Simulation summary

Formula  Symmetry  Case  Functional  Remark  Result
Cu2ZnSnSeS3  P1  -  r2SCAN with spin–orbit coupling  The undoped crystal's own electrons and holes change the coefficient by 10 μV/K or more up to 10¹⁹ per cm³ at 600 K and up to 10¹⁹ at 900 K, and the second set's often at heavier doping and lower temperature too. Those values, of which some even have their sign reversed, hang on the gap, and on giving electrons and holes the same relaxation time. r2SCAN usually makes a gap too narrow. HSE06 gives these bands a gap of 1.16 eV  conductivity-to-relaxation-time ratio (undoped, most conductive direction, 300 K) 0.0011 ×10¹⁸ per Ω m s; conductivity-to-relaxation-time ratio (undoped, most conductive direction, 600 K) 0.12 ×10¹⁸ per Ω m s; conductivity-to-relaxation-time ratio (undoped, most conductive direction, 900 K) 0.70 ×10¹⁸ per Ω m s; intrinsic conductivity per relaxation time σ/τ at room temperature along the second most conductive axis 0.00091 ×10¹⁸ per Ω m s; intrinsic conductivity per relaxation time σ/τ at 600 K along the second most conductive axis 0.11 ×10¹⁸ per Ω m s; intrinsic conductivity per relaxation time σ/τ at 900 K along the second most conductive axis 0.64 ×10¹⁸ per Ω m s
Sc2CoAu  P4/mmm  -  r2SCAN  -  magnetic moment at the Sc site -0.12 μB; magnetic moment at the Co site 1.68 μB; magnetic moment at the Au site 0.03 μB
ordered Cs1.5Li0.5MgCl4  No. 164  -  r2SCAN+rVV10 shifted to the HSE06 gap  -  direct optical absorption onset E_onset at 1 μm⁻¹ 6.71 eV; calculated offset of the absorption onset above the band gap 0.09 eV; direct optical absorption onset E_onset at 10 μm⁻¹ 7.58 eV; optical absorption coefficient for vertical transitions at a wavelength of 589 nm 0.00 per μm; ideal solar cell efficiency for a 0.5 μm thick absorber with direct absorption only 0.0 %
Ca2HfRh4As3  No. 115  -  r2SCAN  -  calcium electric field gradient (Vzz) -0.61 ×10²¹ V/m²; EFG asymmetry (Ca) 0.19; modulus of the calcium nuclear quadrupole coupling e²Qq/h 0.603 MHz; position of the highest-frequency peak in the calcium NQR spectrum 0.129 MHz; hafnium electric field gradient (Vzz) 4.33 ×10²¹ V/m²; EFG asymmetry (Hf) 0.00
Sc5Pt6In  Immm  -  r2SCAN  -  ε1 at 633 nm -6.8; Im(ε) at 633 nm 7.7
BaTa5O8  P4/m  -  r2SCAN  -  DOS at the Fermi level 0.13 per eV per atom
PuGe3  Pm-3m  -  r2SCAN  -  average Bader charge of Pu 1.18 e; average Bader charge of Ge -0.39 e
Na6O(SO4)2  No. 225  -  r2SCAN  -  atomic volume 13 Å³ per atom
MnNi3  I4/mmm  (100) surface, 5.2 Å film  PBEsol  not the ground state  work function φ 4.8 eV
M'-type YTaO4  -  antisite tantalum on the yttrium sublattice (TaY)  HSE06  -  trap level Et − Ev (-/2-) 5.22 eV; trap depth Ec − Et (-/2-) 0.45 eV; trap level Et − Ev (2-/3-) 5.61 eV; trap depth Ec − Et (2-/3-) 0.06 eV
SrCoPdO6  No. 162  +1% uniaxial strain parallel to [0001]  HSE06  doubtful  total magnetic moment per atom 0.1 μB per atom
Mo3SiGe5  C2  -  HSE06  doubtful: it includes the strain energy of another functional's geometry  E_mix (ref. MoSi2 and MoGe2, both P6222) 14.47 meV per atom